Simulation summary

Within r²SCAN, NaO3Br (R3m) is found to have a mean electron effective mass of 0.63 m_e.
rutile germanium dioxide (P4₂/mnm, No. 136) was studied in GGA-PBEsol, where its mean electron effective mass equals 0.23 m_e.
PbCl2 (Fm-3m) was studied in LDA, where its mean electron effective mass equals 0.43 m_e.
Within r2SCAN+rVV10, Zr2Ir2SbAs (P-4m2) is found to have a mean electron effective mass of 0.25 m_e.
Al₄Ga₂InScP₈ (Pm, No. 6) was studied in r²SCAN, where its mean electron effective mass equals 0.64 m_e.
Within r²SCAN, WZn₃N₄ (P4̄3m, No. 215) is found to have a mean electron effective mass of 0.92 m_e.
Within r²SCAN, ordered Ga₀.₅Al₀.₅N (R3m, No. 160) is found to have a mean electron effective mass of 0.24 m_e.
LiAsCl₆ (R3̄, No. 148) was studied in LDA (remark: doubtful), where its mean electron effective mass equals 1.83 m_e.